Computed values

| Compound | Symmetry | Theory | Bulk modulus [GPa] |
|---|---|---|---|
| YMg5Ag | Cmcm | r²SCAN | 48 |
| Pd4Zn2InSn intermetallic | P4/mmm | r²SCAN | 146 |